Calculated properties

At the r2SCAN+rVV10 level, triclinic Ti<sub>13</sub>Te<sub>24</sub> in P-1, #2 shows a mean Ti Bader volume of 11.1 Å^3 and a mean Te Bader volume of 35.1 Å^3.
According to r2SCAN + spin-orbit coupling, monoclinic FeIF<sub>3</sub> in P2<sub>1</sub>/c, #14 has a MAE density of 1.09 MJ/m³ and a magneto-crystalline anisotropy energy E<sub>MCA</sub> of 0.73 meV per magnetic atom.
At the PET-OMat-S (machine-learned potential) level, tetragonal yttrium dicarbide (+1% biaxial strain in the (001) plane) (remark: without LO-TO splitting) shows a highest Γ-point phonon frequency of 1641 cm-1.
At the r2SCAN+U+rVV10 level, monoclinic MnGeI<sub>4</sub> in C2/m, #12 shows an electron m* (∥ b) of 0.23 m0, an effective electron mass at 2° to the ab-plane normal of 0.51 m0 and an electron effective mass in a direction tilted 2 degrees from the a axis of 1.5 m0.
At the DFT-r2SCAN level, tetragonal Zn<sub>5</sub>Ag<sub>2</sub>Ni in I4/mmm, #139 shows an elastic constant C<sub>11</sub> of 163 GPa, an elastic constant C<sub>12</sub> of 82.4 GPa, an elastic constant C<sub>13</sub> of 112 GPa, an elastic constant C<sub>33</sub> of 121 GPa, an elastic constant C<sub>44</sub> of 64.8 GPa and an elastic constant C<sub>66</sub> of 47.9 GPa.
At the r2SCAN+rVV10 level, Pd(100) deposited on ScN(100) (remark: this method failed a lab check: work of separation) shows an interface separation energy of 2.26 J m⁻².
According to r2SCAN+rVV10, CuSn2Sb3 in Cc has a 3d orbital population per Cu atom (occupied states) of 9.8, a band center ε_3d − E<sub>F</sub> of occupied Cu states of -3.19 eV, a 5s orbital population per Sn atom (occupied states) of 1.4, a band center ε_5s − E<sub>F</sub> of occupied Sn states of -8.25 eV, a 5p orbital population per Sn atom (occupied states) of 2.4 and a 5s orbital population per Sb atom (occupied states) of 1.7.
At the DFT-r2SCAN level, orthorhombic Pt<sub>4</sub>IrCo<sub>3</sub> in Pmma, #51 shows an absolute local spin moment on Co including SOC of 2.22 μB, an absolute local spin moment on Ir including SOC of 0.50 μB, an absolute local spin moment on Pt including SOC of 0.32 μB and a net spin moment with SOC of 8.02 μB per formula unit.
At the DFT (LDA) level, H in I4/mmm (at 1 GPa) shows a lowest zone-center optical phonon frequency (negative if imaginary) of 244.0 cm-1.
At the HSE06, on the structure from r2SCAN, of the electrons alone, at long wavelengths level, monoclinic Ba<sub>3</sub>Gd<sub>2</sub>O<sub>7</sub> in C2/m, #12 shows a HSE06 birefringence of 0.037 and a refractive index n (HSE06) of 1.885.
At the DFT-HSE06 level, monoclinic Au<sub>2</sub>InSb in Pm, #6 (+1.5% uniaxial strain along [010]) (remark: doubtful: it relaxed to a cell whose proportions differ from the given one's by over 8%) shows a computed E<sub>g</sub> of 0.0 eV.
According to DFT-r2SCAN, hexagonal ordered Sr<sub>0.5</sub>Ca<sub>0.5</sub>Sn<sub>3</sub> in P-6m2, #187 has an enthalpy of formation of -0.3 eV/atom.
According to DFT-r2SCAN, cubic MgLa<sub>7</sub> in Fm-3m, #225 has an imaginary dielectric function ε<sub>2</sub> (interband only) at 0.5 eV of 138, an imaginary dielectric function ε<sub>2</sub> (interband only) at 0.75 eV of 94, an imaginary dielectric function ε<sub>2</sub> (interband only) at 1 eV of 76, an imaginary dielectric function ε<sub>2</sub> (interband only) at 1.25 eV of 45, an imaginary dielectric function ε<sub>2</sub> (interband only) at 1.5 eV of 35 and an imaginary dielectric function ε<sub>2</sub> (interband only) at 2 eV of 20.
According to DFT-r2SCAN, PtGa2Al6 in Immm (remark: metallic, and in good metals electrons carry most of the heat) has a ratio of bulk modulus to shear modulus of 2.00, a P-wave velocity V<sub>P</sub> of 5.47 km/s, a speed of sound (transverse waves) of 3.00 km/s, an average elastic wave velocity v<sub>m</sub> of 3.34 km/s, a θ<sub>D</sub> of 380 K and a minimum phonon thermal conductivity of 0.93 W/(m·K).
At the DFT-r2SCAN level, YScIrZn in F-43m shows an ε′(633 nm) of 0.46 and a dielectric loss factor ε″ at 633 nm wavelength of 8.3.
According to HSE06 + spin-orbit coupling, hole carriers in monoclinic lanthanum disilicate (La<sub>2</sub>Si<sub>2</sub>O<sub>7</sub>) in P2<sub>1</sub>/c, #14 has a (S²σ/τ)_max at T = 600 K of 14 ×10¹⁰ W/(m K² s).
At the DFT-r2SCAN level, monoclinic Ga<sub>4</sub>Zn<sub>7</sub>Ca<sub>3</sub> in C2/m, #12 shows a d<sub>NN</sub>(Zn–Ga) of 2.54 Å, a distance between nearest zinc atoms of 2.60 Å, a d<sub>NN</sub>(Ca–Ga) of 3.03 Å and a d<sub>NN</sub>(Ca–Zn) of 3.05 Å.
According to DFT-r2SCAN, tetragonal GaIn<sub>3</sub>Sr in I4mm, #107 has a density of 6.19 g/cm3.
According to a dielectric-dependent hybrid + spin-orbit coupling, β-Al0.25In0.25Ga1.5O3/β-Al0.75In0.5Ga0.75O3 on β-Ga2O3(−201) has a conduction-band offset (second layer minus the first layer) of 0.0816 eV, a computed bandgap of the first layer of 5.05 eV and a computed bandgap of the second layer of 4.97 eV.
At the r2SCAN+rVV10 level, AgCu2SnTe4 in I-42m shows an enthalpy of formation of -0.1 eV/atom.
At the DFT-r2SCAN level, hexagonal Nb<sub>2</sub>Ba<sub>4</sub>O<sub>9</sub> in P6<sub>3</sub>/m, #176 shows a magnetic moment per atom of 0.0 μ_B/atom.
At the DFT-HSE06 level, triclinic As<sub>2</sub>Cl<sub>4</sub> in P-1, #2 shows a computed minimum vertical gap between the valence and conduction bands of 3.57 eV.
According to r2SCAN + spin-orbit coupling, C6H13N3O2S in P-1 has an energy separation of the spin-split valence bands of 0.00 meV, a VB spin-splitting coefficient α of 0.00 eV Å, a conduction-band spin splitting Δ<sub>c</sub> of 0.00 meV and a spin-splitting parameter α of the conduction band of 0.00 eV Å.
According to DFT-r2SCAN, K4Au3I in R-3m has an average partial charge on potassium by Bader partitioning of 0.80 e, an average partial charge on gold by Bader partitioning of -0.80 e and an average partial charge on iodine by Bader partitioning of -0.78 e.
At the r2SCAN + spin-orbit coupling level, tetragonal ordered CdTe<sub>0.5</sub>S<sub>0.5</sub> in I-42d, #122 shows a Seebeck tensor component S<sub>aa</sub> at 600 K without doping of -748 μV/K, a Seebeck tensor component S<sub>aa</sub> at 900 K without doping of -504 μV/K, a thermopower S (undoped, c direction, 600 K) of -655 μV/K and a thermopower S (undoped, c direction, 900 K) of -457 μV/K.
At the DFT-PBEsol level, orthorhombic Mo<sub>2</sub>WTaAs<sub>4</sub> in Amm2, #38 shows a lowest zone-center optical phonon frequency (negative if imaginary) of 79.94 cm-1, an electron-phonon interaction constant lambda of 0.268 and an electron MFP at 300 K of 8.361 nm.
According to PET-MAD-S 1.6 (machine-learned potential), Li2MgCdBiSb in Pmm2 (+5.4% shear strain between [001] and [100]) has a lowest zone-center optical phonon frequency (negative if imaginary) of 54.08 cm-1.
At the r2SCAN+U level, monoclinic CrCsAs<sub>2</sub>O<sub>7</sub> in P2<sub>1</sub>/c, #14 shows a m<sub>e</sub>* along c of 1.8 m0 and an electron m* (∥ b) of 7.6 m0.
At the r2SCAN+rVV10 level, rhombohedral NpIn<sub>2</sub>CsI<sub>6</sub> in R3, #146 shows an effective density of states in the valence band at 300 K of 7.1e+18 cm⁻³, an energy offset ΔE to the next same-spin valence band of 0.21 eV and a splitting between the highest spin-up and highest spin-down valence states of 0.14 eV.
According to DFT-PBEsol, trigonal BaNa<sub>2</sub>O<sub>2</sub> in P-3m1, #164 has a m<sub>e</sub>* of 0.35 m0.
At the DFT-r2SCAN level, Ta6MoPd in I4/mmm shows a resistivity × MFP, worst axis of 19.1 ×10⁻¹⁶ Ω m².
At the mBJ level, a Sb-for-Po substitution (Sb<sub>Po</sub>) in tetragonal LiNaPo in P4/nmm, #129 (1 in 8) (remark: doubtful) shows a cell spin magnetic moment of 0.333 μB and a highest spin magnetic moment among all atomic sites of 0.094 μB.